Computed values

According to DFT-r2SCAN, m-MgB$_{12}$C$_2$ (T/K = 300) has a lattice thermal conductivity along the a axis of 45 W m-1 K-1, a κ$_L$ along b of 35 W m-1 K-1 and a κ$_L$,c of 44 W m-1 K-1.